Simulation summary

When TiNbCo5Pt (Pmm2) is calculated with r2SCAN, the volume of the conventional unit cell is 96.53 Å³ and the number of formula units Z is 1. When Ra8Y4CuW3O24 (I4/mmm) is calculated with r2SCAN+U+rVV10, the cell volume V (Z = 2) is 1222 Å³ and the volume per atom is 15.28 Å³. We ran SG4 on HfRb2Cl6 (R-3) and found that its cell volume V (hexagonal axes, Z = 3) is 803.5 Å³. We ran r2SCAN on Mg5S3SeTe (Imm2) and found that its unit cell volume is 507.0 Å³, its number of formula units Z is 2 and its volume per atom is 25.35 Å³. We ran r2SCAN on CuAgCdMg (F222) and found that its unit cell volume is 269.7 Å³ and its number of formula units Z is 4. We ran MACE-MPA-0 (machine-learned potential) on La2ZrTiO7 (Cmc21) and found that its volume of the unit cell (44 atoms) is 620.5 Å³ and its volume per atom is 14.10 Å³. We ran r2SCAN+rVV10 on SnCd3Se5 (C222) and found that its unit-cell volume (108 atoms) is 3078 Å³. When YAg3Ge (P4mm) is calculated with PET-MAD-S 1.6 (machine-learned potential), the cell volume (Z = 1) is 101.5 Å³ and the volume per atom is 20.30 Å³. When Ag2Y3La (P4/mmm) is calculated with BEEF-vdW, the volume of the conventional unit cell (Z = 1) is 168.6 Å³. When SnSi3Ge4 (P3m1) is calculated with PET-OMAD-S (machine-learned potential), the conventional cell volume is 183.7 Å³, the number of formula units Z is 1 and the volume per atom is 22.96 Å³. We ran PET-MAD-S 1.6 (machine-learned potential) on CsCaHF2 (P4/mmm) and found that its volume of the unit cell is 93.69 Å³, its number of atoms in the cell is 5 and its volume per atom is 18.74 Å³. When Ta2Mg2O7 (Fd-3m) is calculated with r2SCAN, the conventional cell volume is 1056 Å³, the number of formula units Z is 8 and the volume per atom is 12.00 Å³. When Zr2LiN3 (Cmcm) is calculated with r2SCAN, the unit cell volume (24 atoms) is 331.7 Å³. When Zn3BeS4 (P3m1) is calculated with PBEsol, the volume of the unit cell (Z = 1) is 143.7 Å³. We ran Tersoff (force field) on Ge5Si3 (R3m) and found that its unit cell volume (hexagonal axes) is 1037 Å³ and its number of formula units Z is 6. We ran r2SCAN+D3(BJ) on CIN (R3m) and found that its unit cell volume (hexagonal axes, 9 atoms) is 230.9 Å³ and its volume per atom is 25.66 Å³.